Simulation summary

B20 cobalt monogermanide (P213, #198)
functional: DFT (r2SCAN)
unit cell volume (8 atoms): 96.19 Å³
volume per atom: 12.02 Å³